Mg4Pt3AuAlGa in P1
functional: r²SCAN
average distance from Al to its 4 nearest neighbors: 2.484 Å